Simulation summary

- Sc2Ag2HfZrS8 (C2/m): HSE average distance d_avg from Zr to the 6 nearest atoms 2.570 Å, average distance d_avg from Hf to the 6 nearest atoms 2.546 Å